With r2SCAN, we obtain for Mn3Co4As (I4/mmm, No. 139) an As quadrupolar coupling constant C_Q (absolute value) of 6.08 MHz and a highest NQR transition frequency for As of 3.04 MHz.